| Crystal | Space group | Functional | Result | experimental value |
|---|---|---|---|---|
| YICl2 | C2/m | DFT-HSE06 | calculated direct band gap 4.58 eV; calculated electronic band gap E_g with SOC included 4.16 eV; calculated smallest direct gap including spin–orbit coupling (SOC) 4.34 eV | - |
| Cu2S | Pnma | DFT-HSE06 | calculated direct band gap 1.64 eV; calculated electronic band gap E_g with SOC included 0.84 eV | Cu2S (P21/c): band gap 1.2 eV (indirect); Cu2S (γ (chalcocite), P21/c): smallest direct gap 1.7 eV (film, 300 K, transmission and reflection) |